First-principles data

formula  symmetry  functional  total magnetic moment per atom [μB/atom]
nickel palladium arsenide (Ni2Pd4As3)  Amm2  r2SCAN  0.00
orthorhombic La2CoO4  -  r2SCAN  0.00